Computed values

trigonal Be4Pb2S3Se3 (P3m1) was studied in LDA, where its density of states within about 0.4 eV of the Fermi energy equals 0.228 states/eV per atom.
Within PBEsol, a neutral interstitial H atom in orthorhombic V2Hf2C3N (Pmmm) (supercell size: 32 atoms) is found to have a density of states within about 0.4 eV of the Fermi energy of 0.473 states/eV per atom.
orthorhombic Ni2Co4Nb5Mo (Imm2) was studied in r2SCAN, where its density of states within about 0.4 eV of the Fermi energy equals 0.768 states/eV per atom, its spin polarization near the Fermi level equals 18.20 % and its largest single-site spin moment (m_max) equals 1.358 Bohr magnetons.
Ge at the Al position (site 1 of 2) in tetragonal Al3Zr12Mg (P4/mmm) (1 of 6 replaced) was studied in PBEsol, where its density of states within about 0.4 eV of the Fermi energy equals 0.922 states/eV per atom.
Within SOGGA, hexagonal Zn2Ni6Ge (P-62m) is found to have a density of states within about 0.4 eV of the Fermi energy of 0.914 states/eV per atom.
TaFeNiGa (I-4m2) was studied in optB86b-vdW, where its density of states within about 0.4 eV of the Fermi energy equals 0.703 states/eV per atom, its spin polarization near the Fermi level equals 0.21 % and its largest single-site spin moment (m_max) equals 1.084 Bohr magnetons.
Within PBEsol, tetragonal InAlSe2 (P4/mmm) (m/n superlattice, m = 1, n = 1) is found to have a density of states within about 0.4 eV of the Fermi energy of 0.439 states/eV per atom.
Within r2SCAN+D3(BJ), tetragonal FeS (P4/nmm) is found to have a density of states within about 0.4 eV of the Fermi energy of 0.576 states/eV per atom.
HfZr5C3N3 (P3m1) was studied in HSE03+SOC, where its density of states within about 0.4 eV of the Fermi energy equals 0.205 states/eV per atom.
rhombohedral MgSr5 (R32) was studied in PBEsol, where its density of states within about 0.4 eV of the Fermi energy equals 1.341 states/eV per atom.
Within HSE06, monoclinic TaAl2C2 (C2/m) (C2/m atomic arrangement) is found to have a density of states within about 0.4 eV of the Fermi energy of 0.236 states/eV per atom.
Within rev-vdW-DF2, Nb at the Ti position in hexagonal MoTiS4 (P-6m2) (Nb doping level: 11.1%) is found to have a density of states within about 0.4 eV of the Fermi energy of 0.300 states/eV per atom.